Computed values

Formula	Space group	System	Functional	Mean lattice thermal conductivity in grains of 50 nm at 300 K by the Boltzmann equation in a learned potential [W/(m K)]
SnMgScLi₂Sb	R3m, rhombohedral	temperature: 300, grain: 50	Boltzmann equation in PET-MAD, on a structure that the potential relaxed and DFT didn't	3.11
2H delafossite copper indium oxide	-	temperature: 300, grain: 50	Boltzmann equation in PET-MAD, on a structure that the potential relaxed and DFT didn't	7.80